Calculated properties

Q: What does DFT (r2SCAN) give for the AlCoPt2(111) surface in P4/mmm?
A: The work function is 5.0 eV.

Q: What does DFT (r2SCAN) give for the B6Fe3Y4(100) surface in C2/m (outermost layer Y, subsurface FeB2)?
A: The work function is 2.5 eV.

Q: What does r²SCAN+D3(BJ)+SOC give for the AlGa5Mg6(001) surface in Immm (19.2-Å-thick slab)?
A: The work function is 3.7 eV.

Task: estimate the DFT (r2SCAN) result for the (101) surface of Sr4Cu2Fe3O8Se2 in I4/mmm (ending in Fe2O2 over 2 O, Fe2O2 and 2 O).
Answer: work function 5.3 eV

Task: estimate the DFT-PBEsol result for a (10-10) slab of Ca2In6Mg (ca. 11 Å thick, in the ordered crystal's own setting, outermost In sites occupied by Tl).
Answer: work function 3.5 eV

Q: What does DFT (r2SCAN) give for the CSc6Sn2(110) surface in Fm-3m (outermost layer a half-occupied layer of Sc, subsurface Sc2Sn2C)?
A: The work function is 3.5 eV.

Task: estimate the DFT (r2SCAN) result for the B4CrY(110) surface in Pbam.
Answer: work function 3.7 eV

Q: What does hybrid DFT (HSE06) give for a (100) slab of Fe7Ni3 (slab thickness ca. 13 Å, Miller indices {110} in the underlying cubic lattice, Ru substitution at the outermost Fe positions) (remark: doubtful)?
A: The work function is 4.4 eV.